Simulation summary

1. Na2AgPuI6 (R3): r2SCAN+U site-resolved magnetic moment (Pu) 4.93 μB
2. Ba8IrPt3 (R-3m): r2SCAN+rVV10 average imaginary part of the interband relative permittivity (800–2500 nm) 17
3. ordered Ga0.5Al0.5P (I-42d), phosphorus-on-gallium antisite defect: r2SCAN with HSE06 band edges charge-state transition level (1+/2+) referenced to the VBM 1.04 eV, charge-state transition level (1+/2+) under the CBM 1.24 eV, charge-state transition level (0/1+) referenced to the VBM 1.48 eV, charge-state transition level (0/1+) under the CBM 0.81 eV, charge-state transition level (1-/0) referenced to the VBM 2.04 eV, charge-state transition level (1-/0) under the CBM 0.25 eV
4. CrSnO4 (P21/c): r2SCAN+U (remark: without LO-TO splitting) highest-frequency Γ mode without LO–TO splitting 760 cm⁻¹
5. monoclinic Ga2S3 (Cc): r²SCAN Fröhlich coupling constant α for electrons 0.829, electron polaron binding energy 28 meV, polaron effective mass m*p (electron) 0.33 mₑ, hole Fröhlich coupling constant 2.00, hole-polaron binding energy Eb 72 meV, average LO phonon energy 33 meV
6. Fe2Pt (P-3m1), at 10 GPa: r²SCAN magnetic moment 2.2 μ_B/atom
7. CaBiBO4 (C2/m): PBEsol+D3 heat of formation -2.4 eV/atom
8. La5GaTe4 (I4/m): r2SCAN+rVV10 EFG Vzz (Ga) 2.48 ×10²¹ V/m², gallium electric field gradient (EFG) asymmetry parameter 0.00, modulus of the gallium nuclear quadrupole coupling e²Qq/h 10.2 MHz, maximum gallium nuclear quadrupole resonance (NQR) frequency 5.12 MHz, EFG Vzz (Te) 3.81 ×10²¹ V/m², tellurium electric field gradient (EFG) asymmetry parameter 0.38
9. Y4RuSb (C2/c): r²SCAN shortest Y–Ru bond length 2.82 Å, shortest Y–Sb bond length 3.20 Å
10. ordered Cd0.5Hg0.25Zn0.25Te (R3m): r²SCAN a 4.555 Å, c 44.87 Å, ρ 6.186 g/cm^3, mean NN distance 2.769 Å
11. Sr3MgTa2O9 (P-3m1): r²SCAN average volume per atom 13 Å³ per atom
12. TlCrO4F (C2/m): r²SCAN electron band mass 1.80 mₑ